First-principles data

DFT (r2SCAN) gives Ba2Pd2Ga (Fdd2) a quadrupole coupling size (Pd) of 172 MHz, a highest NQR line (Pd) of 47.4 MHz, a field gradient Vzz (Ga) of -4.50 ×10²¹ V/m², a field gradient's asymmetry (Ga) of 0.61, a quadrupole coupling size (Ga) of 18.6 MHz and a highest NQR line (Ga) of 9.87 MHz. DFT (r2SCAN) predicts that BaPd3Al2 (P6/mmm) has a quadrupole coupling size (Pd) of 106 MHz, a highest NQR line (Pd) of 29.5 MHz, a field gradient Vzz (Al) of -2.24 ×10²¹ V/m², a field gradient's asymmetry (Al) of 0.00, a quadrupole coupling size (Al) of 7.94 MHz and a highest NQR line (Al) of 2.38 MHz. DFT (r2SCAN) gives Bi2Rh3As2 (P21/c) a quadrupole coupling size (As) of 111 MHz and a highest NQR line (As) of 57.9 MHz. DFT (r2SCAN) predicts that GaTcTi2 (P4/mmm) has a quadrupole coupling size (Tc) of 20.3 MHz, a highest NQR line (Tc) of 3.38 MHz, a field gradient Vzz (Ga) of -2.55 ×10²¹ V/m², a field gradient's asymmetry (Ga) of 0.00, a quadrupole coupling size (Ga) of 10.5 MHz and a highest NQR line (Ga) of 5.26 MHz. DFT (r2SCAN) predicts that Ba2Mg4GaGe3 (P-4m2) has a quadrupole coupling size (Ga) of 52.5 MHz and a highest NQR line (Ga) of 26.3 MHz. DFT (r2SCAN) gives Ga2RuLa (Pnma) a quadrupole coupling size (Ru) of 63.3 MHz, a highest NQR line (Ru) of 18.5 MHz, a field gradient Vzz (Ga) of 9.65 ×10²¹ V/m², a field gradient's asymmetry (Ga) of 0.42, a quadrupole coupling size (Ga) of 39.9 MHz and a highest NQR line (Ga) of 20.5 MHz. DFT (r2SCAN) gives RhCrCaP2 (I-4m2) a quadrupole coupling size (Cr) of 2.77 MHz, a highest NQR line (Cr) of 1.45 MHz, a field gradient Vzz (Rh) of 3.27 ×10²¹ V/m², a field gradient's asymmetry (Rh) of 0.41, a field gradient Vzz (P) of 5.85 ×10²¹ V/m² and a field gradient's asymmetry (P) of 0.90. r²SCAN+rVV10 gives Na2(OH)F (P21/m) a quadrupole coupling size (H) of 0.325 MHz, a highest NQR line (H) of 0.248 MHz, a field gradient Vzz (F) of -1.44 ×10²¹ V/m² and a field gradient's asymmetry (F) of 0.08.